r²SCAN+rVV10 run on Tl2Ce2US6 (C2/m) finished: total magnetic moment = 0.00 μB per formula unit
r2SCAN meta-GGA run on CsRbBr6 (P21/m) finished: total magnetic moment = 0.00 μB/formula unit
r2SCAN meta-GGA run on La3O3S (R-3) finished: net moment per formula unit = 0.00 μB
r2SCAN meta-GGA run on PtCuGa (Imm2) finished: net magnetic moment per formula unit = 0.00 μB
DFT (PBEsol) run on CoNi2Pd2 (R3m) (remark: another spin order may be lower) finished: magnetic moment = 3.78 μB per formula unit
DFT (PBE) run on Mo5Si2P (Fmmm) finished: total spin moment = 0.00 μB/formula unit
r2SCAN meta-GGA run on Lu5YPd4 (P4/mmm) finished: total spin moment = 1.06 μB/formula unit
LAK run on MnNiAgGa (P4mm) (remark: another spin order may be lower) finished: net moment = 3.50 μB/formula unit